Computed values

Compound & Symmetry & Functional & Result \\
\hline
MgZn3Te4 & P-43m & PBE+D3 & volume of the conventional unit cell 242.6 Å³; number of formula units Z 1; volume per atom 30.33 Å³ \\
Nb4Co3 & P6/mmm & DFT (PBEsol) & cell volume V (Z = 1) 98.95 Å³; volume per atom 14.14 Å³ \\
ZrSnBr$_8$ & No. 3 & r2SCAN+D3(BJ)-ATM & unit cell volume 328.4 Å³; number of atoms in the cell 10 \\
K$_2$CuAuF$_6$ & No. 139 & DFT (PBEsol) & unit-cell volume 304.4 Å³; number of formula units Z 2 \\
YScGe2 & Pmc21 & r2SCAN meta-GGA & volume of the conventional unit cell 167.6 Å³; number of formula units Z 2; volume per atom 20.96 Å³ \\
YHf$_2$Ru$_3$ & No. 123 & r2SCAN meta-GGA & unit cell volume 106.2 Å³; number of formula units Z 1 \\
α-SmB3O6 & - & PET-OMat-S (machine-learned potential) & cell volume 407.5 Å³; number of atoms in the cell 40 \\
Nb2Ru2CN2 & Imm2 & SG4 & volume of the conventional unit cell (14 atoms) 154.3 Å³ \\